Compound & Space group & Case & Method & Remark & Result \\
\hline
MgAs4 & P4_12_12 & Si_As, Wyckoff site 8b, x = 0.07, y = 0.68, z = 0.8 & r2SCAN with HSE06 band edges & - & PL FWHM (300 K, electron capture, initial charge 0) 0.34 eV \\
Al7BN8 & Cm & V on Al's site, site 4b at 0.34 0.24 0.17 & r2SCAN with HSE06 band edges & - & full width at half maximum of the emission band at 300 K for hole capture at charge 0 0.64 eV \\
fergusonite lanthanum niobate & - & F_O, at (0.15, 0.29, 0.66), Wyckoff 8f & r2SCAN with HSE06 band edges & - & full width at half maximum of the emission band at 300 K for hole capture at charge 0 0.66 eV \\
RbCu2VS4 & Ama2 & Mg_Cu, Wyck. 4a, frac. coords. 0 0 0.26 & r2SCAN with HSE06 band edges & - & PL FWHM (300 K, electron capture, initial charge +1) 0.25 eV \\
1T-tin disulfide & - & Al_Sn & r2SCAN+rVV10 with HSE06 band edges & - & PL FWHM (300 K, electron capture, initial charge 0) 0.45 eV \\
Mg4Sb2O9 & P-3c1 & V_O, 6f position, fractional coordinates 0.29, 0, 0.25 & r2SCAN with HSE06 band edges & - & full width at half maximum of the emission band at 300 K for hole capture at charge +1 0.73 eV \\
wurtzite gallium nitride & P6_3mc & V_N & r2SCAN with HSE06 band edges & further charges may be stable & PL FWHM (300 K, electron capture, initial charge +3) 0.53 eV \\
BaThBr6 & Pmma & Se on Br's site, site 4i at 0.07 0 0.86 & r2SCAN+rVV10 with HSE06 band edges & - & PL FWHM (300 K, electron capture, initial charge 0) 0.48 eV \\
barium diselenide (BaSe2) & C2/c & N_Se & r2SCAN+rVV10 with HSE06 band edges & - & full width at half maximum of the emission band at 300 K for hole capture at charge -1 0.39 eV \\
X2 phase YSO & - & Al_Si & r2SCAN with HSE06 band edges & - & PL FWHM (300 K, electron capture, initial charge 0) 0.71 eV \\
Ba5SrO6 & C2/m & K on Ba's site, site 4g at 0 0.34 0 & r2SCAN with HSE06 band edges & further charges may be stable & PL FWHM (300 K, electron capture, initial charge 0) 0.47 eV \\
rhombohedral molybdenum disulphide & - & V_S, Wyck. 3a, frac. coords. 0 0 0.42 & DD-RSH-CAM & - & full width at half maximum of the emission band at 300 K for hole capture at charge -1 0.18 eV \\